DFT results

## monoclinic Ba1 S4 Ti1 in C2/c
PET-MAD-S 1.6+D3(BJ) (machine-learned potential) results
volume of the unit cell (Z = 4): 656.2 Å³

## orthorhombic Ba4 O1 S3 in Pmm2
r2SCAN+rVV10 results
volume of the unit cell: 241.2 Å³
number of atoms in the cell: 8